1. rutile SnO2 (P42/mnm), F on O's site next to Zn on Sn's site: r2SCAN acceptor ionization energy (0/−) 0.26 eV
2. tetragonal ordered Mg0.75Zn0.25O (P4/mmm), Mg self-interstitial: DD-RSH-CAM (remark: further charges may be stable) (2+/+) CTL above the VBM 5.19 eV, (2+/+) CTL below the CBM 1.30 eV, (+/0) CTL above the VBM 5.68 eV, donor ionization energy (+/0) 0.81 eV
3. orthorhombic Mg2GeS4 (Pnma), Sb-on-Ge substitution: HSE06 (+/0) CTL above the VBM 2.13 eV, donor ionization energy (+/0) 1.36 eV, acceptor ionization energy (0/−) 2.32 eV, (0/−) CTL below the CBM 1.18 eV
4. alpha-quartz SiO2 (P3221), Hf on Si's site next to a vacancy of O: r2SCAN acceptor ionization energy (0/−) 6.15 eV